Simulation summary

HSE06 gives NaP [P2$_1$2$_1$2$_1$] a cell volume V (Z = 8) of 341.6 Å³.